DFT results

## Co in Fm-3m
GGA-PBEsol results
cell volume V (4 atoms): 41.77 Å³
volume per atom: 10.44 Å³

## AuFeH$_{6}$K$_{2}$ in P4/mmm
GGA-PBEsol results
unit-cell volume (Z = 1): 116.1 Å³

## HfZrS3Te in Cm
rVV10 results
conventional cell volume: 306.1 Å³
number of atoms in the cell: 12
volume per atom: 25.51 Å³

## Cu$_{4}$S$_{4}$Si in Pa$\bar{3}$
r²SCAN results
unit cell volume: 1236 Å³
number of formula units Z: 8

## rock-salt AsSc
r²SCAN results
unit cell volume (8 atoms): 164.1 Å³

## CoPZr in F$\bar{4}$3m
DFT-LDA results
unit cell volume: 175.1 Å³
number of formula units Z: 4

## S$_{5}$TeZn$_{6}$ in C2
r²SCAN results
unit cell volume (24 atoms): 501.6 Å³
volume per atom: 20.90 Å³

## C5H4N2O2 in P21/m
r2SCAN+D3(BJ) results
unit cell volume (Z = 2): 247.3 Å³
volume per atom: 9.511 Å³